Computed values

crystal & symmetry & system & functional & remark & result \\
\hline
orthorhombic Sc₃ZnC & Imma & - & r2SCAN meta-GGA & - & plasma frequency 2.05 eV; rms Fermi velocity 1.80 ×10⁵ m/s; resistivity times mean free path 23.9 ×10⁻¹⁶ Ω m²; lowest plasma frequency 1.64 eV; highest plasma frequency 2.36 eV; resistivity times mean free path along best axis 17.3 ×10⁻¹⁶ Ω m² \\
tetragonal CaZrIr₂ & P4/mmm & - & r2SCAN meta-GGA & - & lowest optical phonon at the zone centre (negative if imaginary) 87.46 cm⁻¹ \\
As2Te2S & R-3m & (0001) surface, ending in Te over As, from the bulk band edges & r²SCAN+rVV10 & - & surface ionization energy 4.87 eV \\
La5Bi & Cmmm & - & r2SCAN meta-GGA & - & volume 34.7 Å³/atom \\
tetragonal RhNi₃Cu₄ & I4/mmm & - & r2SCAN meta-GGA & - & net magnetic moment 0.27 μB/atom \\
monoclinic Ca₂BiSbO₆ & P2₁/c & temperature: 600, bands: hse06, doping: 21 & Boltzmann transport at a constant relaxation time (r²SCAN's bands fitted to HSE06's, with spin-orbit coupling) & - & Seebeck coefficient with 10²¹ holes per cm³ at 600 K from the bands alone 120 μV/K; conductivity mass with 10²¹ holes per cm³ at 600 K 1.84 mₑ; complexity factor with 10²¹ holes per cm³ at 600 K 1.4; peak power factor with holes at 600 K for 10 fs 24.7 μW/(cm K²); peak power factor with holes at 600 K for 10 fs along the best axis 44.3 μW/(cm K²); ratio of the best axis's peak power factor with holes at 600 K to the worst axis's at that doping 6.2 \\
MnNiAs & P-62m & - & r2SCAN meta-GGA & - & quadrupole coupling size (Ni) 5.57 MHz; highest NQR line (Ni) 2.79 MHz \\
cubic Si (110) covered by cubic AlAs (110), fit 3 & - & - & r²SCAN+rVV10 & - & work of separation 1.88 J/m²; shortest distance across 2.38 Å; interface dipole -0.44 eV \\
rhombohedral Li₂InIO₆ & R3 & - & HSE06 hybrid DFT & - & calculated least direct gap 3.62 eV; calculated band gap with spin-orbit coupling 3.47 eV; calculated least direct gap with spin-orbit coupling 3.62 eV \\
amorphous Al3O3N & - & C on O's site, mean over sites & HSE06 hybrid DFT & this method failed its lab check in oxides; a learned potential made the glass & effective correlation energy U (charge +1) 0.26 eV; effective correlation energy U (charge 0) 0.51 eV; effective correlation energy U (charge -1) 0.32 eV \\
α-PrB₃O₆ & - & T = 600 K & r2SCAN meta-GGA & - & median free path (heat carriers) 3.5 nm; median speed (heat carriers) 3.6 km/s; median lifetime (heat carriers) 1.5 ps \\
tetragonal Y₅Zr₄Co₄ & I4/m & - & r2SCAN meta-GGA & - & formation energy -0.04 eV/atom \\
trigonal Ti₂GeO₆ & P321 & - & r2SCAN meta-GGA & - & electron self-trapping energy 0.11 eV; depth of the self-trapped electron's level 0.75 eV \\
trigonal SnBiSb & P3m1 & - & r²SCAN+rVV10 & - & plasma frequency 9.56 eV; rms Fermi velocity 14.1 ×10⁵ m/s; resistivity times mean free path 7.99 ×10⁻¹⁶ Ω m²; lowest plasma frequency 9.40 eV; highest plasma frequency 9.88 eV; resistivity times mean free path along best axis 7.65 ×10⁻¹⁶ Ω m² \\
monoclinic ZnSiO₃ (100)/monoclinic ZrS₃ (001) & - & - & r²SCAN+rVV10 with HSE06 band edges & - & valence offset (film less substrate) -0.24 eV; conduction offset (film less substrate) 3.34 eV \\
LiVSi2O6 & C2/c & (001) surface, 9.9 Å film & HISS & - & calculated band gap 3.86 eV \\